VFeAu (I4mm) by r²SCAN → magnetic moment at the V site -1.78 μB, magnetic moment at the Fe site 2.89 μB
Cs2KGdF6 (I4/m) by r²SCAN → magnetic moment at the Gd site 6.83 μB
MnNi2Al5 (I4/mmm) by r²SCAN → magnetic moment at the Mn site 3.07 μB, magnetic moment at the Ni site -0.05 μB
Cs3Ce3SnS8 (R-3m) by r2SCAN+rVV10 → magnetic moment at the Ce site 0.82 μB
EuGa2O(BO3)2 (C2) by r²SCAN → magnetic moment at the Eu site 6.76 μB
FeCo4Ni7 (P-1) by r²SCAN → magnetic moment at the Fe site 3.06 μB
BaMgCoF6 (C2/c) by r2SCAN+U → magnetic moment at the Co site 2.64 μB
Li2PuCl6 (P4_2/mnm) by r²SCAN → magnetic moment at the Pu site 3.86 μB
MgInMoF6 (P-31c) by r2SCAN+U → magnetic moment at the Mo site 1.76 μB
K2MgRh2O6 (R-3) by r²SCAN → magnetic moment at the Rh site 0.54 μB, magnetic moment at the O site 0.11 μB
Ni2Pt2Cu (Immm) by r²SCAN → magnetic moment at the Ni site 0.88 μB, magnetic moment at the Pt site 0.25 μB
CrCoRh2 (I4/mmm) by r²SCAN → magnetic moment at the Cr site -2.85 μB, magnetic moment at the Co site 2.18 μB, magnetic moment at the Rh site 0.62 μB
CrNi9Cu2 (P4/mmm) by r²SCAN → magnetic moment at the Cr site 2.23 μB, magnetic moment at the Cu site 0.04 μB
Ti5Fe4Ir (P4/mmm) by r²SCAN → magnetic moment at the Ir site 0.09 μB
EuIF (P4/nmm) by r2SCAN+rVV10 → magnetic moment at the Eu site 6.77 μB
C6H6Br2Cl2CuN4 (P2_1/c) by r2SCAN+rVV10 → magnetic moment at the Cu site 0.63 μB, magnetic moment at the Cl site 0.09 μB
VWFe (P4/nmm) by r²SCAN → magnetic moment at the V site -0.98 μB, magnetic moment at the W site 0.16 μB, magnetic moment at the Fe site 2.69 μB
Ca2CuRuO6 (P21/c) by r2SCAN+U → magnetic moment at the Cu site -0.84 μB, magnetic moment at the Ru site 1.34 μB
CrIrSe4 (P2_1/c) by r²SCAN → magnetic moment at the Cr site 2.47 μB, magnetic moment at the Ir site -0.16 μB
CaCe2Br6 (C2/m) by r2SCAN+rVV10 → magnetic moment at the Ce site 1.43 μB
Na4Pu3SbS8 (R-3m) by r²SCAN → magnetic moment at the Pu site 4.74 μB
Co2Ni5Pd4 (C2/m) by r²SCAN → magnetic moment at the Co site 2.15 μB
MgRuPt6 (C2/m) by r²SCAN → magnetic moment at the Ru site 1.60 μB
CsFeVSe3 (P21/m) by r²SCAN → magnetic moment at the Fe site 3.29 μB, magnetic moment at the V site -1.80 μB